Simulation summary

hybrid DFT (HSE06) gives aluminum tetraoxycarbide in Cmc21 (+0.75% axial strain in the [001] direction) a lowest optical-branch frequency at the BZ center (negative for an imaginary mode) of 159.0 cm⁻¹. MACE-MPA-0 (machine-learned potential) predicts that TaW4Ti in Cmm2 has a lowest optical-branch frequency at the BZ center (negative for an imaginary mode) of 50.91 cm⁻¹. WC predicts that LiRuIn2 in Fm-3m has a lowest optical-branch frequency at the BZ center (negative for an imaginary mode) of 145.4 cm⁻¹. DFT (r2SCAN) predicts that ZnCo2V in P4/mmm has a lowest optical-branch frequency at the BZ center (negative for an imaginary mode) of 180.0 cm⁻¹. DFT-PBEsol predicts that HgZnAu4Cd2Ba2 in C222 has a lowest optical-branch frequency at the BZ center (negative for an imaginary mode) of 23.84 cm⁻¹. DFT-PBEsol predicts that GaInZr2 in P4/mmm has a lowest optical-branch frequency at the BZ center (negative for an imaginary mode) of 98.24 cm⁻¹. rVV10 predicts that BaSnO3 in C2/m has a lowest optical-branch frequency at the BZ center (negative for an imaginary mode) of 44.14 cm⁻¹. DFT-PBEsol predicts that Fr2KInH2F4 in I4/mmm (on the lattice of Fr2KBiH2F4) has a lowest optical-branch frequency at the BZ center (negative for an imaginary mode) of -29.45 cm⁻¹, an average high-frequency dielectric constant of 2.563, an orientationally averaged refractive index in the long-wavelength limit of 1.601 and a signed birefringence (nε − nω) of 0.028. DFT-PBEsol predicts that Sn2ScLiO6 in R3 has a lowest optical-branch frequency at the BZ center (negative for an imaginary mode) of 166.7 cm⁻¹. PET-OMat-S (machine-learned potential) gives Mg2CaP2 in P-3m1 (-1.2% axial strain in the [0001] direction) a lowest optical-branch frequency at the BZ center (negative for an imaginary mode) of 161.0 cm⁻¹, an average κL at 300 K of 6.839 W/(m·K), a lattice thermal conductivity perpendicular to the c axis at 300 K of 6.983 W/(m·K), a lattice thermal conductivity in the c direction at 300 K of 6.550 W/(m·K) and a direction-averaged lattice contribution to the thermal conductivity at 300 K with every element isotopically pure of 6.984 W/(m·K). SevenNet-0 (machine-learned potential) predicts that Ni2Y2Te in P-6m2 ((0001)-plane biaxial strain: +2%) has a lowest optical-branch frequency at the BZ center (negative for an imaginary mode) of 83.64 cm⁻¹. DFT-PBEsol predicts that PbMn4Ba2Ge3 in Amm2 has a lowest optical-branch frequency at the BZ center (negative for an imaginary mode) of 64.23 cm⁻¹. DFT (r2SCAN) predicts that InBAl3N5 in R3m has a lowest optical-branch frequency at the BZ center (negative for an imaginary mode) of 77.09 cm⁻¹, an average high-frequency dielectric constant of 5.051 and an orientationally averaged refractive index in the long-wavelength limit of 2.247. DFT-PBEsol gives Cs6Te2SeS in P3 (in the Fr6Te2SeS lattice) a lowest optical-branch frequency at the BZ center (negative for an imaginary mode) of 38.18 cm⁻¹, an average high-frequency dielectric constant of 4.057, an orientationally averaged refractive index in the long-wavelength limit of 2.014 and a signed birefringence (nε − nω) of 0.039. DFT (r2SCAN) gives Mo4W3Ta in Pmmm a lowest optical-branch frequency at the BZ center (negative for an imaginary mode) of 99.87 cm⁻¹. DFT-PBEsol gives chromium tetraboride in Immm ((001) in-plane biaxial strain of +1.6%, no out-of-plane cell relaxation) a lowest optical-branch frequency at the BZ center (negative for an imaginary mode) of 363.7 cm⁻¹.